{"formula": "InAlO3", "sg": "P63/mmc, No. 194", "case": "point defect Al_In, Δμ at the growth limit of lowest defect ΔHf", "xc": "r2SCAN with HSE06 band edges", "formation energy with Fermi level in mid gap [eV]": 0.37}
{"formula": "AgZn2GaO4", "sg": "I-42m, No. 121", "case": "point defect Zn_Ag, reservoirs: phases into which the host would decompose", "xc": "r2SCAN with HSE06 band edges", "remark": "further charges may be stable", "formation energy with Fermi level in mid gap [eV]": -0.46}
{"formula": "cubic FeSe2", "case": "point defect Sb_Se, Δμ at the growth limit of lowest defect ΔHf", "xc": "r2SCAN with HSE06 band edges", "formation energy with Fermi level in mid gap [eV]": 2.21}
{"formula": "Ge3SeS2", "sg": "P21/m, No. 11", "case": "point defect Ga_Ge, crystallographic site 2e at (0.34, 0.25, 0.83), synthesis conditions most favoring the defect", "xc": "r2SCAN+rVV10 with HSE06 band edges", "formation energy with Fermi level in mid gap [eV]": 0.58}
{"formula": "Sr3CaHf4O12", "sg": "Pm", "case": "Eu on Ca's site, in the growth that favours it most", "xc": "r2SCAN with HSE06 band edges", "remark": "Its formation energy is below zero at every Fermi level, so either the crystal takes up this defect in bulk, or a competing phase that would limit it isn't listed", "formation energy with Fermi level in mid gap [eV]": -0.27}
{"formula": "Rb3GePSe7", "sg": "P-1, No. 2", "case": "point defect As_Se, most favourable growth environment for this defect, position 2i, (x, y, z) = (0.04, 0.93, 0.69)", "xc": "r2SCAN+rVV10 with HSE06 band edges", "formation energy with Fermi level in mid gap [eV]": 1.02}
{"formula": "LiNb3O8", "sg": "Cmcm, No. 63", "case": "point defect N_O, Wyckoff position 4c at (0, 0.79, 0.25), growth conditions giving the defect its lowest formation energy", "xc": "r2SCAN with HSE06 band edges", "formation energy with Fermi level in mid gap [eV]": 2.70}
{"formula": "Ba3Si4P6", "sg": "P21/m", "case": "Ba vacancy, site 2e at 0.91 0.25 0.64, in the growth that favours it most", "xc": "r2SCAN with HSE06 band edges", "remark": "further charges may be stable", "formation energy with Fermi level in mid gap [eV]": 0.92}
{"formula": "half-Heusler YPdBi", "case": "point defect V_Pd, Δμ at the growth limit of lowest defect ΔHf", "xc": "r2SCAN with HSE06 band edges", "formation energy with Fermi level in mid gap [eV]": 0.46}
{"formula": "wurtzite ZnTe", "sg": "P63mc, No. 186", "case": "point defect O_Te, Δμ at the growth limit of lowest defect ΔHf", "xc": "r2SCAN+rVV10 with HSE06 band edges", "formation energy with Fermi level in mid gap [eV]": 1.75}
{"formula": "WS2", "sg": "P-6m2, No. 187", "case": "point defect H_i, Δμ at the growth limit of lowest defect ΔHf", "xc": "r2SCAN+rVV10 with HSE06 band edges", "formation energy with Fermi level in mid gap [eV]": 2.26}
{"formula": "Sn(IO3)4", "sg": "P-1, No. 2", "case": "point defect F_O, 2i site, fractional coordinates 0.27, 0.14, 0.55, in equilibrium with the competing phases the host would decompose into", "xc": "r2SCAN+rVV10 with HSE06 band edges", "formation energy with Fermi level in mid gap [eV]": 0.76}
{"formula": "CsTaB2O6", "sg": "Pmn21, No. 31", "case": "point defect H_i, Δμ at the growth limit of lowest defect ΔHf", "xc": "r2SCAN with HSE06 band edges", "formation energy with Fermi level in mid gap [eV]": -0.06}
{"formula": "ordered Mg0.25Hg0.25Cd0.5S", "sg": "I-42m, No. 121", "case": "point defect F_S, Δμ at the growth limit of lowest defect ΔHf", "xc": "r2SCAN+rVV10 with HSE06 band edges", "formation energy with Fermi level in mid gap [eV]": 1.47}
{"formula": "Y3Au3Bi4", "sg": "I-43d, No. 220", "case": "point defect Zr_Y, Δμ at the growth limit of lowest defect ΔHf", "xc": "r2SCAN+rVV10 with HSE06 band edges", "formation energy with Fermi level in mid gap [eV]": 0.88}
{"formula": "Cu2HfTe2Se", "sg": "C2/m, No. 12", "case": "point defect Te_Se, Δμ at the growth limit of lowest defect ΔHf", "xc": "r2SCAN with HSE06 band edges", "formation energy with Fermi level in mid gap [eV]": -0.01}
{"formula": "ZrMo2O8", "sg": "C2/m", "case": "Mo on Zr's site, in the growth that favours it most", "xc": "r2SCAN+rVV10 with HSE06 band edges", "formation energy with Fermi level in mid gap [eV]": -0.29}
{"formula": "TaRuAs", "sg": "F-43m, No. 216", "case": "point defect Te_As, Δμ at the growth limit of lowest defect ΔHf", "xc": "r2SCAN with HSE06 band edges", "formation energy with Fermi level in mid gap [eV]": 0.62}
{"formula": "RbCu2VS4", "sg": "Ama2", "case": "Cu on Rb's site, in the growth that favours it most", "xc": "r2SCAN with HSE06 band edges", "formation energy with Fermi level in mid gap [eV]": 1.20}
{"formula": "CuCdAlTe3", "sg": "Cm", "case": "N on Te's site, site 2a at 0.15 0 0.88, in the growth that favours it most", "xc": "r2SCAN+rVV10 with HSE06 band edges", "formation energy with Fermi level in mid gap [eV]": 2.67}
{"formula": "B2AsP", "sg": "P-4m2, No. 115", "case": "point defect V_As, Δμ at the growth limit of lowest defect ΔHf", "xc": "r2SCAN with HSE06 band edges", "remark": "further charges may be stable", "formation energy with Fermi level in mid gap [eV]": 5.36}
{"formula": "defect chalcopyrite CdAl2Te4", "sg": "I-4", "case": "Si on Al's site, site 2b at 0 0 0.5, in the growth that favours it most", "xc": "r2SCAN+rVV10 with HSE06 band edges", "formation energy with Fermi level in mid gap [eV]": 0.70}
{"formula": "Ge7Si25", "sg": "P1", "case": "interstitial H, in the growth that favours it most", "xc": "r2SCAN with HSE06 band edges", "formation energy with Fermi level in mid gap [eV]": 2.16}
{"formula": "NbRhGe", "sg": "F-43m, No. 216", "case": "point defect In_Ge, Δμ at the growth limit of lowest defect ΔHf", "xc": "r2SCAN with HSE06 band edges", "formation energy with Fermi level in mid gap [eV]": 0.88}
{"formula": "Ca3AlP3", "sg": "Pnma, No. 62", "case": "point defect Nd_Ca, Wyckoff position 4c at (0.07, 0.25, 0.1), growth conditions giving the defect its lowest formation energy", "xc": "r2SCAN with HSE06 band edges", "formation energy with Fermi level in mid gap [eV]": 0.02}
{"formula": "ordered Mg0.5Hg0.5Se", "sg": "P3m1, No. 156", "case": "point defect V_Se, 1a position (0, 0, 0.63), optimal growth conditions for forming this defect", "xc": "r2SCAN+rVV10 with HSE06 band edges", "formation energy with Fermi level in mid gap [eV]": 0.98}
{"formula": "ordered Hg0.5Cd0.5Se0.5S0.5", "sg": "R3m, No. 160", "case": "point defect V_Hg, Δμ at the growth limit of lowest defect ΔHf", "xc": "r2SCAN+rVV10 with HSE06 band edges", "remark": "further charges may be stable", "formation energy with Fermi level in mid gap [eV]": 1.41}
{"formula": "LaAs2", "sg": "Cc, No. 9", "case": "point defect Te_As, 4a position (0.2, 0.38, 0.1), optimal growth conditions for forming this defect", "xc": "r2SCAN with HSE06 band edges", "remark": "further charges may be stable", "formation energy with Fermi level in mid gap [eV]": 0.20}
{"formula": "Y2(CN2)3", "sg": "C2/m", "case": "Mg on Y's site, in equilibrium with the phases into which the crystal would decompose", "xc": "r2SCAN with HSE06 band edges", "remark": "further charges may be stable", "formation energy with Fermi level in mid gap [eV]": 2.04}
{"formula": "MgHg2S3", "sg": "Imm2, No. 44", "case": "point defect Hg_S, defect at 4d (0, 0.16, 0.25), synthesis conditions under which it forms most readily", "xc": "r2SCAN+rVV10 with HSE06 band edges", "remark": "From another starting structure this defect rearranged the whole cell, so a lower form exists, its energies are upper limits, and its levels may be wrong", "formation energy with Fermi level in mid gap [eV]": 0.84}
{"formula": "Hf2N2S", "sg": "P-3m1", "case": "Er on Hf's site, in the growth that favours it most", "xc": "r2SCAN with HSE06 band edges", "formation energy with Fermi level in mid gap [eV]": 0.55}
{"formula": "Ba2ZnTeO6", "sg": "R-3m", "case": "Ba vacancy, site 6c at 0 0 0.28, in the growth that favours it most", "xc": "r2SCAN with HSE06 band edges", "remark": "The perfect crystal gains by a distortion that a defect or a carrier set off in another calculation, so it is probably unstable at 0 K, and these numbers are for the undistorted form", "formation energy with Fermi level in mid gap [eV]": 1.63}